| crystal | symmetry | functional | result |
|---|---|---|---|
| Pd2Y5Zn | I4/mcm | r²SCAN | shear modulus 15.3 GPa; Young's modulus of elasticity 42.3 GPa; Poisson's ratio ν 0.39; mass per unit volume 5.97 g/cc; B 61.3 GPa; universal anisotropic index 1.2 |
| ordered CdTe0.2Se0.8 | I-4 | r2SCAN+rVV10 | shear modulus 14 GPa; Young's modulus of elasticity 39 GPa |
| KAcS2 | P63/mmc | r2SCAN+rVV10 | shear modulus 21 GPa; Young's modulus of elasticity 54 GPa |
| FeCoB2 | Pmn21 | r²SCAN | shear modulus 146 GPa; Young's modulus of elasticity 370 GPa; Poisson's ratio ν 0.27; mass per unit volume 7.23 g/cc; B 262 GPa; universal anisotropic index 0.47 |
| Ca4MgSr | P4/mmm | r²SCAN | shear modulus 10.3 GPa; Young's modulus of elasticity 26.1 GPa; Poisson's ratio ν 0.26; mass per unit volume 1.82 g/cc; B 18.5 GPa; universal anisotropic index 1.8 |
| Mg3Sc3Zn2 | R3m | r²SCAN | shear modulus 35.8 GPa; Young's modulus of elasticity 89.3 GPa; Poisson's ratio ν 0.25; mass per unit volume 3.48 g/cc; B 59.3 GPa; universal anisotropic index 1.7 |
| half-Heusler DyNiSb | - | r²SCAN | shear modulus 63.3 GPa; Young's modulus of elasticity 157 GPa; Poisson's ratio ν 0.24; mass per unit volume 9.07 g/cc; B 101 GPa; universal anisotropic index 0.24 |
| CoGa3Ru2 | P4/mmm | r²SCAN | shear modulus 99.3 GPa; Young's modulus of elasticity 256 GPa; Poisson's ratio ν 0.29; mass per unit volume 10.1 g/cc; B 200 GPa; universal anisotropic index 0.22 |